Computed values

When MoW2O8 (Amm2) is calculated with GGA-PBEsol, the formation energy per atom is -2.1 eV per atom.